Calculated properties

We ran r2SCAN on Y2Pt4CuSi3 (P-4m2) and found that its energy above hull is 8 meV/atom, its cohesive energy is 5.96 eV/atom, its states at Fermi level is 0.42 per eV per atom, its unenhanced Sommerfeld coefficient is 9.9 mJ/(mol K²), its density is 10.69 g/cm³ and its formation energy with spin-orbit coupling is -1.060 eV/atom.
When intermetallic MnNi6Zn2 (Fmmm) is calculated with r2SCAN, the energy above hull is 71 meV/atom, the cohesive energy is 3.92 eV/atom, the states at Fermi level is 0.80 per eV per atom, the unenhanced Sommerfeld coefficient is 17.01 mJ/(mol K²) and the density is 8.76 g/cm³.
When ScZrPd (Cmcm) is calculated with r2SCAN, the energy above hull is 73 meV/atom, the cohesive energy is 5.14 eV/atom, the states at Fermi level is 0.74 per eV per atom, the unenhanced Sommerfeld coefficient is 5.22 mJ/(mol K²) and the density is 6.90 g/cm³.
We ran r2SCAN on the calcium lanthanum nickel germanide CaLaNi4Ge4 (P4/mmm) and found that its energy above hull is 6 meV/atom, its cohesive energy is 4.64 eV/atom, its states at Fermi level is 0.73 per eV per atom, its unenhanced Sommerfeld coefficient is 17.1 mJ/(mol K²) and its density is 6.93 g/cm³.
When intermetallic LaY3Al4 (P4/mmm) is calculated with r2SCAN, the energy above hull is 63 meV/atom, the cohesive energy is 4.25 eV/atom, the states at Fermi level is 0.33 per eV per atom, the unenhanced Sommerfeld coefficient is 6.16 mJ/(mol K²) and the density is 4.36 g/cm³.
When intermetallic NbCoIr2 (Amm2) is calculated with r2SCAN, the energy above hull is 10 meV/atom, the cohesive energy is 6.83 eV/atom, the states at Fermi level is 0.41 per eV per atom, the unenhanced Sommerfeld coefficient is 3.84 mJ/(mol K²), the density is 15.73 g/cm³ and the formation energy with spin-orbit coupling is -0.480 eV/atom.
We ran r²SCAN+rVV10 on the calcium lanthanum bismuth oxide CaLaBiO (P4/nmm) and found that its energy above hull is 92 meV/atom, its cohesive energy is 5.16 eV/atom, its states at Fermi level is 0.18 per eV per atom, its unenhanced Sommerfeld coefficient is 1.68 mJ/(mol K²), its density is 6.60 g/cm³ and its formation energy with spin-orbit coupling is -2.195 eV/atom.
We ran r2SCAN on La2Ag3Au (Pmm2) and found that its energy above hull is 26 meV/atom, its cohesive energy is 3.77 eV/atom, its states at Fermi level is 0.76 per eV per atom, its unenhanced Sommerfeld coefficient is 10.68 mJ/(mol K²), its density is 8.97 g/cm³ and its formation energy with spin-orbit coupling is -0.467 eV/atom.
When Ta6MoOs (I4/mmm) is calculated with r2SCAN, the energy above hull is 5 meV/atom, the cohesive energy is 7.95 eV/atom, the states at Fermi level is 0.57 per eV per atom, the unenhanced Sommerfeld coefficient is 10.64 mJ/(mol K²), the density is 16.67 g/cm³ and the formation energy with spin-orbit coupling is -0.273 eV/atom.
We ran r2SCAN on Yb2YSbO6 (P21/c) and found that its energy above hull is 202 meV/atom, its cohesive energy is 5.67 eV/atom, its states at Fermi level is 0.23 per eV per atom, its unenhanced Sommerfeld coefficient is 5.5 mJ/(mol K²), its density is 8.17 g/cm³ and its formation energy with spin-orbit coupling is -2.884 eV/atom.
When intermetallic Sr3Au2Bi2 (C2/m) is calculated with r²SCAN+rVV10, the energy above hull is 56 meV/atom, the cohesive energy is 3.53 eV/atom, the states at Fermi level is 0.40 per eV per atom, the unenhanced Sommerfeld coefficient is 6.65 mJ/(mol K²), the density is 8.21 g/cm³ and the formation energy with spin-orbit coupling is -0.870 eV/atom.
We ran r2SCAN on the hafnium titanium antimonide HfTiSb (P4/nmm) and found that its energy above hull is 0.0 meV/atom, its cohesive energy is 5.12 eV/atom, its states at Fermi level is 0.60 per eV per atom, its unenhanced Sommerfeld coefficient is 4.29 mJ/(mol K²), its density is 9.59 g/cm³ and its formation energy with spin-orbit coupling is -0.587 eV/atom.
When the cobalt manganese nitride Co3MnN4 (I-42m) is calculated with r2SCAN, the energy above hull is 106 meV/atom, the cohesive energy is 4.62 eV/atom, the states at Fermi level is 0.31 per eV per atom, the unenhanced Sommerfeld coefficient is 5.76 mJ/(mol K²) and the density is 6.03 g/cm³.
We ran r²SCAN+rVV10 on the yttrium indium titanium telluride Y3In3TiTe8 (R-3m) and found that its energy above hull is 60 meV/atom, its cohesive energy is 4.11 eV/atom, its states at Fermi level is 0.13 per eV per atom, its unenhanced Sommerfeld coefficient is 4.5 mJ/(mol K²), its density is 5.61 g/cm³ and its formation energy with spin-orbit coupling is -1.037 eV/atom.
When intermetallic Pd2CuAl (I4/mmm) is calculated with r2SCAN, the energy above hull is 0.0 meV/atom, the cohesive energy is 4.56 eV/atom, the states at Fermi level is 0.23 per eV per atom, the unenhanced Sommerfeld coefficient is 2.16 mJ/(mol K²) and the density is 9.28 g/cm³.
We ran r²SCAN+U on Co1 Cr1 O6 Te1 (P-31c) and found that its energy above hull is 72 meV/atom, its states at Fermi level is 0.27 per eV per atom, its unenhanced Sommerfeld coefficient is 5.67 mJ/(mol K²), its density is 5.77 g/cm³ and its formation energy with spin-orbit coupling is -1.467 eV/atom.